* HfO2 in Pca21, interstitial Pd: DFT-HSE06 (remark: further charges may be stable) (+2/+4) thermodynamic transition level above the valence band edge 1.10 eV, (+2/+4) thermodynamic transition level below the conduction band edge 4.98 eV, (+1/+2) thermodynamic transition level above the valence band edge 2.46 eV, (+1/+2) thermodynamic transition level below the conduction band edge 3.62 eV, (0/+1) thermodynamic transition level above the valence band edge 2.93 eV, (0/+1) thermodynamic transition level below the conduction band edge 3.16 eV
* monoclinic RbMgSn in C2/m: DFT-r2SCAN energy separation ΔE to the next valence band 0.18 eV
* Co2PtSi2 in P4/mbm: DFT-PBEsol incompressibility 245 GPa
* monoclinic CuTi2Se4 in C2/m: DFT-r2SCAN net magnetic moment μ 0.0 Bohr magnetons per atom
* X1 phase yttrium orthosilicate, Fe_Y, 4e site (0.03, 0.13, 0.23): r²SCAN with HSE06 band edges (-1/0) thermodynamic transition level above the valence band edge 3.41 eV, (-1/0) thermodynamic transition level below the conduction band edge 3.11 eV, (-2/-1) thermodynamic transition level above the valence band edge 5.52 eV, (-2/-1) thermodynamic transition level below the conduction band edge 1.00 eV, (-3/-2) thermodynamic transition level above the valence band edge 6.42 eV
* hexagonal Li2Ir in P6/mmm: DFT-r2SCAN volume 13 Å3/atom
* Zr2NiAl in P-1: DFT-r2SCAN Drude plasma frequency 2.64 eV, Fermi velocity v_F (rms) 2.59 ×10⁵ m/s, product of resistivity and mean free path 19.8 ×10⁻¹⁶ Ω m², ω_p,min 2.21 eV, largest principal plasma frequency 3.12 eV, ρλ product along the best axis 15.3 ×10⁻¹⁶ Ω m²
* monoclinic SrBi in C2/m: r²SCAN+rVV10 small-sphere absorption in water over the 400–700 nm range 11 μm²/μm³, small-sphere absorption in water over the 700–1350 nm range 3.8 μm²/μm³
* tetragonal In2GeSe in I-42d: r²SCAN+rVV10 mean CLTE (100 K) 3.8 ppm/°C, mean CLTE (200 K) 6.2 ppm/°C, mean CLTE (300 K) 6.8 ppm/°C, mean CLTE (400 K) 7.1 ppm/°C, mean CLTE (500 K) 7.2 ppm/°C, mean CLTE (700 K) 7.3 ppm/°C
* trigonal CrMnSb2 in P-3m1: DFT-r2SCAN site-resolved magnetic moment (Cr) 3.39 μB, site-resolved magnetic moment (Mn) 3.95 μB, site-resolved magnetic moment (Sb) -0.21 μB
* Nb6InSi in Pm-3: DFT-r2SCAN Drude plasma frequency 3.92 eV, Fermi velocity v_F (rms) 2.84 ×10⁵ m/s, product of resistivity and mean free path 10.1 ×10⁻¹⁶ Ω m²
* Pnma SrIn2O4(001) on P42/mnm SnO2(110), fit 3: r²SCAN+rVV10 with HSE06 band edges E_v(SrIn2O4) - E_v(SnO2) 0.229 eV, E_c(SrIn2O4) - E_c(SnO2) 0.864 eV
* tetragonal Rb2LiTcO4 in I-4: r²SCAN+D3(BJ) lowest Γ-point phonon frequency excluding acoustic modes (imaginary reported as negative) 85.27 1/cm
* monoclinic Ag2HgSiSe2Te2 in Pm, uniaxially strained by -1.2% along [001]: MACE-MPA-0 (machine-learned potential) volume 30 Å3/atom
* tetragonal CsHg4 in I4/mmm: r²SCAN+rVV10 formation energy from the elements -0.2 eV/atom
* orthorhombic V6FePt in Amm2: DFT-r2SCAN μ_0M_s 0.16 T, DOS spin polarization at E_F 15 %